Crystal	Space group	Theory	Result
CO2 phase III	-	r2SCAN+D4	unit cell volume (12 atoms) 167.8 Å³
Rb4ThSe4	P-1	SevenNet-0 (machine-learned potential)	unit cell volume (Z = 1) 371.0 Å³
Kr	Pm-3n	LDA	unit cell volume 321.3 Å³; number of atoms in the cell 8; volume per atom 40.16 Å³
CuRh2Hf	P4/mmm	r2SCAN	unit cell volume 58.31 Å³; number of atoms in the cell 4
AuAg2LiNa2C6	C2	LDA	unit cell volume (Z = 2) 424.8 Å³
ZnCd3Te4	Cm	PBEsol	unit cell volume (16 atoms) 520.6 Å³; volume per atom 32.54 Å³
NaPdF3	P-1	r2SCAN	unit cell volume 279.4 Å³; number of formula units Z 4
Cu3Pt2Rh2	C2/m	HSE06	unit cell volume 188.9 Å³; number of formula units Z 2